Simulation summary

1. B20 PtAl [P213], (110) surface, ending in Pt over PtAl: r2SCAN surface energy 2.01 J/m²
2. AgHf3 [P4/mmm, No. 123]: LAK ΔEf 0.05 eV atom⁻¹
3. Ga2Sr [P6/mmm, No. 191], (10-11) surface plane: r2SCAN work function Φ 3.37 eV
4. ZnAg9Mg2 [P4/mmm, No. 123]: r2SCAN absorptive part of the interband relative permittivity at 3 eV 7.5, absorptive part of the interband relative permittivity at 5 eV 3.3
5. Ba2VN3 [Cmce]: r2SCAN average ħω_LO 43 meV
6. Al3LuCaO7 [P2_1, No. 4]: r2SCAN shifted to the HSE06 gap index of refraction at 4° to the a-axis for a wavelength of 589 nm 1.74, refractive index n along [010] at λ = 589 nm 1.74, n (λ = 589 nm, E nearly ⊥ ab) 1.75
7. PtIrFeTa [Pmmm, No. 47]: r2SCAN absorption cross section per particle volume (C_abs/V) for a small sphere immersed in water, 400 to 700 nm 7.2 μm²/μm³, absorption cross section per particle volume (C_abs/V) for a small sphere immersed in water, 700 to 1350 nm 2.9 μm²/μm³
8. Cd4MgTe5 [I-4m2, No. 119], positive charge carriers (holes): r2SCAN + spin-orbit coupling peak thermoelectric power factor per relaxation time at 300 K 5.4 ×10¹⁰ W/(m K² s), peak thermoelectric power factor per relaxation time at 600 K 13 ×10¹⁰ W/(m K² s), peak thermoelectric power factor per relaxation time at 900 K 23 ×10¹⁰ W/(m K² s)
9. σ-Ni2P2O7 [P2_1/c, No. 14]: r2SCAN+U+rVV10 modulus of rigidity 76 GPa, Young's modulus 193 GPa
10. Al3PdMg3Ge2 [P-62m, No. 189], (10-10) surface plane, t_film = 17.5 Å: MS-PBEl DOS near EF (about ±0.2 eV) 0.283 states/eV per atom
11. alpha-ZrSi [Pnma, No. 62], Zr 3d5/2 XPS peak: HSE06 BE relative to EF 178.12 eV
12. AlCuY2 [Fm-3m, No. 225]: r2SCAN bulk modulus K 70 GPa
13. Zn5CdS5Se [P3m1, No. 156]: vdW-DF3-opt2 reciprocal of the direction-averaged inverse hole effective mass 0.400 m_e
14. Sn4FeCd5Mg2O16 [P2, No. 3]: r2SCAN+U largest atomic magnetic moment 3.49 Bohr magnetons, spontaneous magnetization 0.00 T, energy gain of the FM state over the most stable alternative spin configuration -2 meV per magnetic atom
15. TaC2 [P6/mmm, No. 191], in the unit cell of TaB2: PBEsol DOS near EF (about ±0.2 eV) 0.470 states/eV per atom, average Fermi velocity 8.053 10⁵ m/s
16. BiAlAu6 [P4/mmm, No. 123]: r2SCAN magnitude of CQ(Bi) 228 MHz, highest Bi NQR frequency 37.9 MHz
17. Ac2MgMnO6 [Fm-3m]: HSE06 largest magnitude of the magnetisation integrated over one Mn-centred atomic sphere 2.59 Bohr magnetons
18. Bi2Pd2La [P4/nmm, No. 129]: r2SCAN+rVV10 absorptive part of the interband relative permittivity at 0.5 eV 69, absorptive part of the interband relative permittivity at 0.75 eV 43, absorptive part of the interband relative permittivity at 1 eV 29, absorptive part of the interband relative permittivity at 1.25 eV 19, absorptive part of the interband relative permittivity at 1.5 eV 15, absorptive part of the interband relative permittivity at 2 eV 17
19. SnHf2S6 [P-3m1, No. 164]: rev-vdW-DF2 average electron effective mass 0.50 m_e
20. UCaSbO2 [I4mm, No. 107]: r2SCAN DOS at the Fermi level (SOC included) 0.37 per eV per atom
21. RuMnYC2 [I-4m2, No. 119]: r2SCAN absorptive part of the interband relative permittivity at 3 eV 14, absorptive part of the interband relative permittivity at 5 eV 9.5
22. InKP2O7 [P2_1/c, No. 14]: r2SCAN isochoric specific heat capacity (298 K) 0.561 kJ/(kg K)
23. Sn3Sr5F [I4/mcm, No. 140]: r2SCAN spontaneous magnetization 0.035 T, spin polarization ratio at the Fermi level -43 %
24. PdSrSi [P2_13, No. 198]: r2SCAN absorptive part of the interband relative permittivity at 3 eV 11, absorptive part of the interband relative permittivity at 5 eV 4.4
25. 4H-SiC [P6_3mc, No. 186], phosphorus-vacancy pair (PC–VC): r2SCAN metastable (0/+1) CTL above the VBM 1.80 eV, metastable (−1/0) CTL above the VBM 1.81 eV
26. a-Ge38Te23.6Se38.4 (at.%): HSE06 (remark: a learned potential made the glass) calculated bandgap without tail states 1.635 eV
27. L12-ordered Pd3Ni: PBEsol+DMFT at 600 K with a fixed double counting magnetic-ion contribution to the states at the poorer edge of the DMFT gap (0 if there is no gap or a wide band sets it) 0.00 %
28. Gd3NbO7 [C2221], +1.5% shear strain between [010] and [100]: SevenNet-0+D3(BJ) (machine-learned potential) strain-induced change in total energy 0.574 meV/atom, shearing stress (τ) 0.891 GPa
29. InAu [Pnma, No. 62]: rMS-RPBEl ΔEf -0.25 eV atom⁻¹ [expt.: InAu (phase not stated): formation enthalpy -10.8 kcal/mol (298.15 K)]
30. PdPaP2 [I4/mmm, No. 139]: r2SCAN PDOS(EF) of protactinium 6d orbitals per eV per atom of Pa 0.089, PDOS(EF) of protactinium 5f orbitals per eV per atom of Pa 0.63, PDOS(EF) of palladium 4d orbitals per eV per atom of Pd 0.13, PDOS(EF) of phosphorus 3p orbitals per eV per atom of P 0.14
31. NaBaPt2Pb4 [Amm2]: r2SCAN absorptive part of the interband relative permittivity at 3 eV 14, absorptive part of the interband relative permittivity at 5 eV 6.3
32. Cd4Cu4As3P [I4mm]: vdW-DF3-opt2 calculated bandgap 0.00 eV